Nd3CoGaS7 [P63] / r²SCAN / avg. Bader charge (Nd): 1.99 e / avg. Bader charge (Co): 0.95 e / avg. Bader charge (Ga): 1.32 e / avg. Bader charge (S): -1.18 e
C₈H₁₁ClCuN₂O₃S [P1̄] / r²SCAN+rVV10 / avg. Bader charge (Cl): -0.64 e
GaTl₅Br₆ [C2/m] / r²SCAN+rVV10 / avg. Bader charge (Tl): 0.67 e / avg. Bader charge (Ga): 0.67 e / avg. Bader charge (Br): -0.67 e
RhCa₃Sr [P1̄] / r²SCAN / avg. Bader charge (Sr): 1.00 e / avg. Bader charge (Ca): 0.80 e / avg. Bader charge (Rh): -3.40 e
Y2(SO4)3 [C2/c] / r²SCAN / avg. Bader charge (Y): 2.40 e / avg. Bader charge (S): 4.14 e / avg. Bader charge (O): -1.43 e
Zr₂As [P6̄2m] / r²SCAN / avg. Bader charge (Zr): 0.95 e / avg. Bader charge (As): -1.90 e
MnAgCsTe₃ [P2₁/m] / r²SCAN+rVV10 / avg. Bader charge (Cs): 0.76 e / avg. Bader charge (Ag): 0.10 e / avg. Bader charge (Mn): 0.92 e / avg. Bader charge (Te): -0.59 e
AlGaCu₂Ni₂Ti₂ [P4̄m2] / r²SCAN / avg. Bader charge (Ti): 1.38 e / avg. Bader charge (Ni): -1.23 e / avg. Bader charge (Cu): -0.84 e / avg. Bader charge (Ga): -0.09 e / avg. Bader charge (Al): 1.48 e
Fe₈CrNb₃ [R3m] / r²SCAN / avg. Bader charge (Nb): 0.90 e / avg. Bader charge (Cr): 0.48 e / avg. Bader charge (Fe): -0.40 e
SnNaKF₆ [P312] / r²SCAN / avg. Bader charge (K): 0.92 e / avg. Bader charge (Na): 0.91 e / avg. Bader charge (Sn): 2.83 e / avg. Bader charge (F): -0.78 e
Mo₂Ca₃Si₃O₁₂ [Ia3̄d] / r²SCAN+U / avg. Bader charge (Ca): 1.63 e / avg. Bader charge (Mo): 2.01 e / avg. Bader charge (Si): 3.30 e / avg. Bader charge (O): -1.57 e
PdMn₃S₆ [R3̄] / r²SCAN / avg. Bader charge (Mn): 1.33 e / avg. Bader charge (Pd): 0.45 e / avg. Bader charge (S): -0.74 e
Fe₅WTi₂B₂ [P4/mbm] / r²SCAN / avg. Bader charge (Ti): 1.50 e / avg. Bader charge (W): 0.28 e / avg. Bader charge (Fe): -0.38 e / avg. Bader charge (B): -0.69 e
WBi₃O₇ [C2] / r²SCAN+U / avg. Bader charge (Bi): 1.97 e / avg. Bader charge (W): 2.86 e / avg. Bader charge (O): -1.25 e
Sr3LaCr2Mo2O12 [Pm] / r²SCAN+U / avg. Bader charge (Sr): 1.63 e / avg. Bader charge (La): 2.15 e / avg. Bader charge (Cr): 1.89 e / avg. Bader charge (Mo): 2.46 e / avg. Bader charge (O): -1.31 e
Zn₆Au₂Ag [C2/m] / r²SCAN / avg. Bader charge (Ag): -0.42 e / avg. Bader charge (Au): -0.81 e / avg. Bader charge (Zn): 0.34 e
CuAg5Au2 [Pbam] / r²SCAN / avg. Bader charge (Cu): 0.26 e / avg. Bader charge (Ag): 0.08 e / avg. Bader charge (Au): -0.34 e
GaCrV₂ [Ama2] / r²SCAN / avg. Bader charge (V): 0.50 e / avg. Bader charge (Cr): 0.06 e / avg. Bader charge (Ga): -1.06 e
ZnMgSeS [R3m] / r²SCAN / avg. Bader charge (Mg): 1.67 e / avg. Bader charge (Zn): 0.87 e / avg. Bader charge (Se): -1.04 e / avg. Bader charge (S): -1.49 e
Co₃Zr₂Sc [P3̄m1] / r²SCAN / avg. Bader charge (Sc): 1.47 e / avg. Bader charge (Zr): 1.35 e / avg. Bader charge (Co): -1.39 e
C₉H₉N [P2₁/c] / r²SCAN+rVV10 / avg. Bader charge (N): -1.30 e
C₁₈H₁₄N₂O₄Zn [C2/c] / r²SCAN+rVV10 / avg. Bader charge (N): -1.36 e / avg. Bader charge (H): 0.09 e / avg. Bader charge (Zn): 1.31 e / avg. Bader charge (C): 0.29 e / avg. Bader charge (O): -1.26 e
YMg2AgAu4 [R-3m] / r²SCAN / avg. Bader charge (Y): 1.84 e / avg. Bader charge (Mg): 1.60 e / avg. Bader charge (Ag): 0.02 e / avg. Bader charge (Au): -1.27 e
MnZnCdTe₃ [Imm2] / r²SCAN+rVV10 / avg. Bader charge (Cd): 0.60 e / avg. Bader charge (Zn): 0.61 e / avg. Bader charge (Mn): 0.96 e / avg. Bader charge (Te): -0.72 e
VTl₂Cl₆ [I4/mmm] / r²SCAN+U+rVV10 / avg. Bader charge (Tl): 0.81 e / avg. Bader charge (V): 1.94 e / avg. Bader charge (Cl): -0.59 e
Cs2HgTiS4 [Fddd] / r²SCAN+rVV10 / avg. Bader charge (Cs): 0.83 e / avg. Bader charge (Hg): 0.44 e / avg. Bader charge (Ti): 1.76 e / avg. Bader charge (S): -0.97 e
PuCuSrS₃ [Cmcm] / r²SCAN / avg. Bader charge (Sr): 1.56 e / avg. Bader charge (Cu): 0.40 e / avg. Bader charge (Pu): 1.77 e / avg. Bader charge (S): -1.24 e
AuPd₂Mg₆ [P3̄m1] / r²SCAN / avg. Bader charge (Mg): 1.47 e / avg. Bader charge (Pd): -3.24 e / avg. Bader charge (Au): -2.35 e
MoBeF₅ [C2/c] / r²SCAN+U / avg. Bader charge (Be): 1.79 e / avg. Bader charge (Mo): 2.24 e / avg. Bader charge (F): -0.81 e
CuPbTe₂O₇ [Pbcm] / r²SCAN+U / avg. Bader charge (Pb): 1.51 e / avg. Bader charge (Cu): 1.26 e / avg. Bader charge (Te): 2.88 e / avg. Bader charge (O): -1.22 e
Tb2Co2Al [Immm] / r²SCAN / avg. Bader charge (Tb): 1.31 e / avg. Bader charge (Co): -1.44 e / avg. Bader charge (Al): 0.26 e
La6IrAg5 [Cmmm] / r²SCAN / avg. Bader charge (La): 1.32 e / avg. Bader charge (Ir): -2.11 e / avg. Bader charge (Ag): -1.16 e